First-principles data

* KLiPu2Cl8 (P2/m): r2SCAN+rVV10 shifted to the HSE06 gap principal refractive index at 589 nm (37° from a) 1.65, refractive index n along [010] at λ = 589 nm 1.72, refractive index n for 589 nm light polarised at 40° to the c axis 1.73
* EuGeBr (P-3m1): r2SCAN+rVV10 energy barrier for interlayer sliding 1.19 meV/Å²
* Al2SbAs (I-42d): r2SCAN+rVV10 energy above the hull (EAH) 19 meV per atom, E_coh per atom 3.74 eV per atom, volumetric mass density 4.04 g cm⁻³, E_form (SOC) -0.403 eV per atom
* Pt7Cu5 (Pmm2): r2SCAN+rVV10 DOS near EF (about ±0.4 eV) 0.716 states/eV per atom